Calculated properties

According to r2SCAN, Sr3Sb2O6 (space group P-1, #2) has an incompressibility of 45 GPa.

According to r2SCAN, SrPdPt2Si2 (space group P-3m1) has an electronic density of states N(EF) with SO coupling of 0.43 per eV per atom.

According to r2SCAN with HSE06 band edges, a Mg substitutional on Ga in GaIn3N4 (space group Cm, #8) (in equilibrium with the host's decomposition products) has a formation energy ΔEf with the Fermi level at the center of the bandgap of 0.84 eV.

According to r2SCAN, Zr4PdPt (space group P4/mcc) has an electronic density of states N(EF) with SO coupling of 1.05 per eV per atom.

At the r2SCAN level, In6Ag6Ca (space group Immm, #71) shows an unscreened Drude plasma energy of 5.02 eV, a lowest bare plasma energy over all polarisations of 4.56 eV, a lowest plasmon energy of 9.56 eV, a plasmonic figure of merit −ε′/ε″ at 633 nm of 0.86, a fraction of incident sunlight absorbed by an opaque specimen of 26 % and a luminous transmittance T_lum for a 10 nm thin film of 19 %.

According to r2SCAN, NaTlPuF6 (space group P-31c) has a ΔE to next VB (same spin) of 0.00 eV and an absolute energy difference between the majority- and minority-spin VBMs of 1.21 eV.

At the r2SCAN with HSE06 band edges level, a Ge antisite on the Si site in zinc-blende GeSi (at the allowed chemical potentials that minimize its formation energy) shows a formation energy ΔEf with the Fermi level at the center of the bandgap of -0.05 eV.

According to r2SCAN+rVV10, RbLiPbI4 (space group P21/m) has a cell volume per atom of 39.2 Å³ per atom.